[EAM (force field)] MoCuAl4 [P4/mmm] (remark: doubtful: it relaxed to a cell whose proportions differ from the given one's by over 8%): unit cell volume (Z = 1) = 114.1 Å³
[DFT (r2SCAN)] Ca4Hf3RuO12 [P4/mmm]: unit cell volume (Z = 1) = 261.6 Å³
[DFT (LDA)] Ag5Li [Pmmm]: unit cell volume = 94.24 Å³, number of atoms in the cell = 6
[DFT (LDA)] HfSi3O8 [C2/m]: unit cell volume = 210.9 Å³, number of formula units Z = 2, volume per atom = 8.786 Å³
[DFT (r2SCAN)] Sr7Ta4V2O21 [P1]: unit cell volume = 436.2 Å³, number of atoms in the cell = 34
[PET-OMAD-S (machine-learned potential)] KNa2Hg3SbP [R3m] (remark: doubtful: it relaxed to a cell whose proportions differ from the given one's by over 8%): unit cell volume (hexagonal axes) = 650.0 Å³, number of formula units Z = 3
[DFT (PBE)] WTeO6 [P4mm]: unit cell volume (8 atoms) = 111.9 Å³, volume per atom = 13.98 Å³
[PET-OMat-S (machine-learned potential)] Li2CuTeS3I [Cm]: unit cell volume = 384.8 Å³, number of atoms in the cell = 16, volume per atom = 24.05 Å³
[PW91] CdSnS2 [P4/mmm]: unit cell volume (Z = 1) = 90.75 Å³, volume per atom = 22.69 Å³
[BEEF-vdW] NbGa12 [Im-3]: unit cell volume = 480.6 Å³, number of formula units Z = 2
[DFT (PBE)] δ-HfN: unit cell volume (Z = 4) = 92.08 Å³, volume per atom = 11.51 Å³
[PET-MAD-S 1.6 (machine-learned potential)] Ca3NAs [P6_3/mmc]: unit cell volume = 221.1 Å³, number of atoms in the cell = 10
[PET-OMAD-S (machine-learned potential)] RuPt2Au [R-3m]: unit cell volume (hexagonal axes) = 180.4 Å³, number of atoms in the cell = 12, volume per atom = 15.04 Å³
[DFT (PBEsol)] wurtzite ZnSe: unit cell volume (4 atoms) = 89.82 Å³
[DFT (PBEsol)] AlTi2BiO6 [I4mm] (remark: doubtful): unit cell volume (Z = 2) = 261.1 Å³
[DFT (PBEsol)] SiSn [P-3m1]: unit cell volume = 215.0 Å³, number of atoms in the cell = 8
[r2SCAN+U+rVV10] NH4CoBr3 [P-1]: unit cell volume (18 atoms) = 289.4 Å³
[DFT (r2SCAN)] MnCoGa [P-3m1]: unit cell volume (6 atoms) = 76.38 Å³
[r2SCAN+rVV10] Cr2Mo2Te5 [P6_3/mmc]: unit cell volume = 470.2 Å³, number of atoms in the cell = 18
[DFT (r2SCAN)] KNi8Be4P3 [P4/mmm]: unit cell volume (16 atoms) = 195.2 Å³
[MACE-MPA-0 (machine-learned potential)] Mg2CdZnO4 [Pm]: unit cell volume (8 atoms) = 106.5 Å³
[DFT (r2SCAN)] Ru2PtAg [P3m1]: unit cell volume (Z = 3) = 178.3 Å³, volume per atom = 14.86 Å³
[optPBE-vdW] KZn4As3 [P4/mmm]: unit cell volume = 182.1 Å³, number of atoms in the cell = 8
[DFT (r2SCAN)] Mg7Mn5V4O16 [P-4m2]: unit cell volume (Z = 1) = 317.8 Å³
[r2SCAN+rVV10] CsNpPo2 [P6_3/mmc]: unit cell volume (Z = 2) = 348.6 Å³
[MACE-MPA-0 (machine-learned potential)] Cd3S2Te [Imm2]: unit cell volume (12 atoms) = 351.7 Å³
[rev-vdW-DF2] SbBN2 [P-6m2]: unit cell volume = 48.60 Å³, number of formula units Z = 1
[PBE+U] CrO [P4_2/mmc]: unit cell volume (Z = 2) = 49.16 Å³, volume per atom = 12.29 Å³
[vdW-DF-C09] Y2Mg3Cd5 [Amm2]: unit cell volume = 473.4 Å³, number of formula units Z = 2
[DFT (LDA)] VFe3 [Pm-3m]: unit cell volume (Z = 1) = 41.45 Å³
[DFT (r2SCAN)] BaMo6S8 [R-3]: unit cell volume (hexagonal axes) = 900.5 Å³, number of formula units Z = 3
[DFT (r2SCAN)] Ti6TaFe5 [Immm]: unit cell volume (24 atoms) = 341.0 Å³